* Zr2RuRh in Fm-3m: r2SCAN magnetic moment 0.00 μB/formula unit
* Ba₆CuIn₂N in #12: r2SCAN magnetic moment 1.72 μB per formula unit
* CuHg₂AlSe₄ in #82: HSE06+D3 magnetic moment 0.00 μB/formula unit
* MgCrN₂ in #166: r2SCAN+rVV10 magnetic moment 2.0 μB per formula unit
* LuGeSe₃ in #148: HSE06+D3 total spin moment per formula unit 0.00 μB
* TaRu₃Co₂Al₄ in #38: PBEsol total magnetic moment 0.09 μB per formula unit
* NiBeP in Pnma: r2SCAN total magnetic moment per formula unit 0.00 μB
* SmAu₄In in #216: r2SCAN (remark: 4f moments left out) net moment per formula unit 0.00 μB
* Sr2AlPN4 in I-4: HSE06 net magnetic moment 0.00 μB/formula unit
* CsHgF₄ in #15: r2SCAN total spin moment per formula unit 0.00 μB
* Y5Ir2Bi in I4/mcm: r2SCAN magnetic moment 0.39 μB/formula unit
* Cr₇Ge in #51: r2SCAN magnetic moment 0.00 μB/formula unit